When Ba₂NiIr (R3m) is calculated with r2SCAN+rVV10, the wavelength at the reflectance minimum is 530 nm and the dip reflectance is 41 %.
When Y₂Ni₆B (Fm3̄m) is calculated with DFT-r2SCAN, the wavelength at the reflectance minimum is 400 nm and the dip reflectance is 47 %.
We ran DFT-r2SCAN on Sc₃Ru₃Sn₂Si (P6̄2m) and found that its wavelength at the reflectance minimum is 540 nm and its dip reflectance is 46 %.
We ran r2SCAN+U on NdNiO2 (P4/mmm) and found that its wavelength at the reflectance minimum is 680 nm and its dip reflectance is 16 %.
When CrMnFe (P3m1) is calculated with DFT-r2SCAN, the wavelength at the reflectance minimum is 420 nm and the dip reflectance is 51 %.
We ran DFT-r2SCAN on Ni₁₀GeB₃ (Fm3̄m) and found that its wavelength at the reflectance minimum is 450 nm and its dip reflectance is 45 %.
We ran r2SCAN+rVV10 on La4RhSe2S (P2/m) and found that its wavelength at the reflectance minimum is 540 nm and its dip reflectance is 24 %.
When hexagonal rhodium monoboride is calculated with DFT-r2SCAN, the wavelength at the reflectance minimum is 580 nm and the dip reflectance is 42 %.
We ran DFT-r2SCAN on CrRh₇ (Fm3̄m) and found that its wavelength at the reflectance minimum is 390 nm and its dip reflectance is 70 %.
When Sc2HfZrN4 (P2/m) is calculated with DFT-r2SCAN, the wavelength at the reflectance minimum is 480 nm and the dip reflectance is 1 %.
We ran DFT-r2SCAN on CaPd₂Ga₃ (P6/mmm) and found that its wavelength at the reflectance minimum is 460 nm and its dip reflectance is 39 %.
We ran DFT-r2SCAN on ScHf₅Zr₂ (Fmm2) and found that its wavelength at the reflectance minimum is 660 nm and its dip reflectance is 53 %.